DFT results

Mn4NbMg (space group #216) | r²SCAN | reflectance (450 nm) 58 % | reflectance (550 nm) 61 % | reflectance (633 nm) 64 % | reflectance (650 nm) 64 %
Ga2IrCa2 (space group #15) | r²SCAN | mean Bader basin volume (Ca) 14.6 Å³ | mean Bader basin volume (Ir) 33.8 Å³ | mean Bader basin volume (Ga) 22.7 Å³
AgSe (space group #12) | r2SCAN-L | calculated band gap 0.00 eV
RbGdHgS3 (space group Cmcm) | r2SCAN+rVV10 | electron effective mass 0.37 m_e
ordered Rb0.6Na0.4I (space group #71) | r²SCAN | density 3.719 g/cm³ | mean distance to the nearest neighbour 3.396 Å | lattice constant a 4.572 Å | lattice constant b 6.327 Å | lattice constant c 28.92 Å | mean distance from the Na site to its 5 nearest neighbours 3.138 Å
Zr3ScSb2 (space group #107) | r²SCAN | mean phonon frequency (Sc) 185 cm-1 | mean phonon frequency (Zr) 151 cm-1 | mean phonon frequency (Sb) 137 cm-1
alpha-BiBr (space group C2/m), at 300 K | r2SCAN+rVV10 | frequency below which heat is carried (50%) 29 cm-1 | frequency below which heat is carried (90%) 101 cm-1
Bi2Eu4O (space group #139) | r2SCAN+rVV10 | interband ε2 (3 eV) 10 | interband ε2 (5 eV) 8.1
Ni5Ti(PO4)6 (space group R3) | r2SCAN+U | magnetisation 0.055 T | spin polarisation at Fermi level -100 %
Mg2Y4C (space group #65) | r²SCAN (remark: metallic, and in good metals electrons carry most of the heat) | bulk over shear modulus 1.35 | longitudinal sound speed 5.40 km/s | transverse sound speed 3.30 km/s | mean sound speed 3.64 km/s | Debye temperature 367 K | minimum lattice thermal conductivity 0.76 W/(m K)
Al2Mg2Se5 (space group #164), lithium at the magnesium position, Δμ at the growth limit of lowest defect ΔHf | r2SCAN+rVV10 with HSE06 band edges (remark: further charges may be stable) | formation energy with Fermi level at valence band top (charge +1) 1.29 eV | formation energy with Fermi level at valence band top (charge 0) 0.92 eV | formation energy with Fermi level at valence band top (charge -1) 1.49 eV
Al8GaIn3As12 (space group #8) | HSE06 (remark: doubtful: it includes the strain energy of another functional's geometry) | formation energy -0.55 eV/atom